B5N2P3 (space group Imm2) was studied in GFN1-xTB (tight binding), where its unit cell volume (20 atoms) equals 186.5 Å³.
Within r²SCAN+rVV10, CaC<sub>2</sub>O<sub>4</sub>·H<sub>2</sub>O (space group P2<sub>1</sub>/c) is found to have a unit cell volume (Z = 8) of 852.0 Å³ and a volume per atom of 10.65 Å³.